1. Cr2CoSe4(110) surface (C2/m), outermost layer Se, subsurface Cr: r²SCAN on-site magnetic moment μ of the outermost Cr atoms 2.83 Bohr magnetons, on-site magnetic moment μ of the outermost Co atoms 2.27 Bohr magnetons
2. Ce5C6Br3(31-4) surface (C2/m), outermost layer 2 Ce, subsurface CeC6Br3: r²SCAN on-site magnetic moment μ of the outermost Ce atoms 0.95 Bohr magnetons